Computed values

According to B1WC, Mg2Zn2SSe3 (P3m1) has a theoretical smallest direct gap of 2.575 eV.
At the HSE level, an Al-on-Zn substitution in tetragonal Cs3H5Zn (I4/mcm) (remark: further charges may be stable) shows an E(+1/0) - E_VBM of 3.10 eV, an E_CBM - E(+1/0) of 0.61 eV, an E(0/−1) - E_VBM of 3.17 eV and an E_CBM - E(0/−1) of 0.53 eV.
At the r²SCAN level, a-Fe–Cu–B (61 at.% Fe, 10 at.% Cu and 29 at.% B) (remark: a learned potential made the glass) shows a density of 7.30 g/cm3.
According to r2SCAN+rVV10, tetragonal Be4CdTe5 (I-4m2) has an elastic constant C11 of 106 GPa, an elastic constant C12 of 20.1 GPa, an elastic constant C13 of 40.8 GPa, an elastic constant C33 of 94.3 GPa, an elastic constant C44 of 37.5 GPa and an elastic constant C66 of 23.3 GPa.